r2SCAN run on Sc3Pt2Zn in No. 164 finished: bulk modulus B0 = 119 GPa
r2SCAN run on Pd7Ge in No. 225 finished: imaginary part of the interband dielectric function at 0.5 eV = 107, imaginary part of the interband dielectric function at 0.75 eV = 76, imaginary part of the interband dielectric function at 1 eV = 55, imaginary part of the interband dielectric function at 1.25 eV = 52, imaginary part of the interband dielectric function at 1.5 eV = 35, imaginary part of the interband dielectric function at 2 eV = 24
r2SCAN run on BeCd2O3 in No. 44, (001) biaxial strain, ε = -0.8% finished: lowest q = 0 optical phonon frequency ν_opt (minus sign if imaginary) = 63.17 cm⁻¹
r2SCAN+rVV10 run on FeCo(110) grown on MgO(100), fit 2 finished: shortest nearest-neighbour distance across the interface = 2.24 angstrom, interface dipole (ID) = 2.04 eV
HSE06+D3(BJ) run on TaMo2S3Se3 in No. 8 finished: N(E) within ~0.2 eV of EF = 0.230 states/eV per atom
r2SCAN run on B2 ScAl in Pm-3m finished: imaginary part of the interband dielectric function at 0.5 eV = 7.4, imaginary part of the interband dielectric function at 0.75 eV = 12, imaginary part of the interband dielectric function at 1 eV = 16, imaginary part of the interband dielectric function at 1.25 eV = 22, imaginary part of the interband dielectric function at 1.5 eV = 36, imaginary part of the interband dielectric function at 2 eV = 31
r2SCAN with HSE06 band edges run on Zr3GeO8 in No. 121, point defect Ge(i) (remark: further charges may be stable) finished: (4+/2+) charge transition level above the VBM = 3.23 eV, (4+/2+) charge transition level below the CBM = 2.49 eV, (2+/0) charge transition level above the VBM = 3.44 eV, (2+/0) charge transition level below the CBM = 2.29 eV, (0/2-) charge transition level above the VBM = 4.44 eV, (0/2-) charge transition level below the CBM = 1.28 eV
r2SCAN run on La3CuSiS7(10-10) surface in No. 173 finished: surface ionization energy = 5.57 eV
r2SCAN+U run on hexagonal FeInO3 finished: density ρ = 6.14 g/cm^3, energy above the lowest-energy combination of other phases = 11 meV atom⁻¹
MACE-MPA-0 (machine-learned potential) run on MoSi2-type Au2Al, (001) biaxial strain, ε = -1% finished: strain energy Es = 0.802 meV atom⁻¹, half-trace of the in-plane stress tensor (compression negative) = -0.740 GPa
r2SCAN run on NaCu2VS4 in No. 111 finished: average volume per atom = 24.7 Å³/atom
r2SCAN run on WMoRu6 in P-3m1, (10-11) surface, 8.3 Å film finished: mean NN distance = 2.574 angstrom, extent of the slab's atomic coordinates along the surface normal = 6.497 angstrom, smallest interatomic separation = 2.473 angstrom